{"formula": "germanium/Si0.03125Ge0.96875 on a (001) Si0.5Ge0.5 substrate", "xc": "HSE06 + spin-orbit coupling", "electron barrier from the first layer into the second [eV]": 0.00703, "hole barrier from the first layer into the second [eV]": 0.0307, "calculated first layer's gap [eV]": 0.681, "calculated second layer's gap [eV]": 0.719}
{"formula": "β-AlIn0.5Ga0.5O3/β-Al1.5In0.5O3 on a (001) β-Al1.5In0.5O3 substrate", "xc": "a dielectric-dependent hybrid + spin-orbit coupling", "electron barrier from the first layer into the second [eV]": 0.654, "calculated first layer's gap [eV]": 5.141, "calculated second layer's gap [eV]": 6.105}
{"formula": "In0.0625Ga0.9375P/GaAs0.25P0.75 on a (001) In0.0625Ga0.9375P substrate", "xc": "HSE06 + spin-orbit coupling", "electron barrier from the first layer into the second [eV]": 0.013, "hole barrier from the first layer into the second [eV]": -0.176, "calculated first layer's gap [eV]": 2.208, "calculated second layer's gap [eV]": 2.045}
{"formula": "silicon/Si0.125Ge0.875 on a (001) Si0.75Ge0.25 substrate", "xc": "HSE06 + spin-orbit coupling", "electron barrier from the first layer into the second [eV]": 0.486, "hole barrier from the first layer into the second [eV]": -0.792, "calculated first layer's gap [eV]": 0.961, "calculated second layer's gap [eV]": 0.654}